- CuIn2PS2 [I-4m2, tetragonal]: DFT-r2SCAN enthalpy of formation -0.5 eV/atom
- C2H8Cl2MnN4O2 [Iba2, orthorhombic]: r2SCAN+rVV10 average on-site plus induced spin moment μ_s per Mn 5 Bohr magnetons
- Ac3Si2S8I [C2/c, monoclinic], nitrogen substitutional on sulfur, site 8f at 0.15 0.1 0.85: r2SCAN+rVV10 with HSE06 band edges (remark: further charges may be stable) emission linewidth at 300 K for electron capture by the 0 charge state 0.52 eV
- CaH2At2 [C2/m, monoclinic]: r2SCAN+rVV10 electron effective mass parallel to the layers 0.60 mₑ, density-of-states mass of conduction electrons 1.3 mₑ, conduction band effective density of states N_c at 300 K 3.9e+19 cm^-3, energy separation to the next conduction band 1.13 eV, m_h 1.2 mₑ, hole eff. mass (in-plane) 0.81 mₑ
- Ti6Nb2CN [Fm-3m, cubic]: DFT-PBEsol longitudinal sound speed in the polycrystalline material 7.124 km/s, aggregate shear-wave velocity V_S 3.831 km/s, θ_D^el 523.9 K
- MnZrSnO6 [P42nm]: r2SCAN+U elastic modulus c11 274 GPa, elastic modulus c12 187 GPa, elastic modulus c13 151 GPa, elastic modulus c33 438 GPa, elastic modulus c44 105 GPa, elastic modulus c66 208 GPa
- non-crystalline 56Ta2O5-30Nb2O5-14Bi2O3 (mol%): r2SCAN+rVV10 (remark: a learned potential made the glass) high-frequency dielectric constant ε_∞ 4.51, ε(0) 23.1
- Ta4TiV3Fe4 [P2/m, monoclinic]: DFT-r2SCAN calculated density 11.46 g/cm³, mean distance to the closest neighbouring atom 2.529 Å, cell parameter a 4.954 Å, b 5.048 Å, c-axis length 6.653 Å, ∠(a, c) of the conventional cell 90.00 degrees